Q: What does DFT-LDA give for Mn2NiPd in #123 (remark: other calculations of this phase find no net moment)?
A: The magnetic moment is 8.43 μB/formula unit.

Q: What does r2SCAN+U give for PdTiO3 in #148?
A: The total spin moment is 0.00 μB/formula unit.

Task: estimate the r2SCAN meta-GGA result for Sc2IrC2 in #139.
Answer: magnetic moment 0.00 μB/formula unit

Q: What does r2SCAN meta-GGA give for Y24Al7RuO48 in #8 (remark: the magnetic order is undecided)?
A: The magnetic moment is 5.00 μB per formula unit.

Task: estimate the r2SCAN meta-GGA result for Zr4AsTe5 in #166.
Answer: magnetic moment 0.00 μB per formula unit

Task: estimate the r2SCAN meta-GGA result for Na3AgNiO3 in #9 (remark: another spin order may be lower).
Answer: magnetic moment 2.0 μB/formula unit

Q: What does PBE+U give for calcium ferrate(IV) in #62?
A: The net magnetic moment is 4.0 μB per formula unit.

Task: estimate the r2SCAN+U result for Cr2PaNpO8 in #5.
Answer: net magnetic moment 8.00 μB per formula unit

Q: What does r2SCAN+U give for Ag3MnI2F6 in #12?
A: The magnetic moment is 2.61 μB per formula unit.

Task: estimate the DFT (PBE) result for MnPtTe2 in #164 (remark: another spin order may be lower).
Answer: total magnetic moment per formula unit 3.69 μB

Q: What does r2SCAN meta-GGA give for KGdSeS in #10 (remark: another spin order may be lower)?
A: The total magnetic moment per formula unit is 7.0 μB.

Q: What does r2SCAN meta-GGA give for gadolinium dicarbide in #15 (remark: another spin order may be lower)?
A: The magnetic moment per formula unit is 7.00 μB.